Simulation summary

r2SCAN meta-GGA run on cubic Y2O3 finished: heat capacity per unit mass at 300 K = 0.451 J g⁻¹ K⁻¹
r2SCAN meta-GGA run on LaCuW2O8 (space group P-1, triclinic) finished: 5d orbital population per La atom (occupied states) = 1.0, barycentre of the filled part of the La 5d band referenced to the valence band edge Ev = -5.30 eV, 4f orbital population per La atom (occupied states) = 0.2, barycentre of the filled part of the La 4f band referenced to the valence band edge Ev = -4.22 eV, 3d orbital population per Cu atom (occupied states) = 9.7, barycentre of the filled part of the Cu 3d band referenced to the valence band edge Ev = -0.85 eV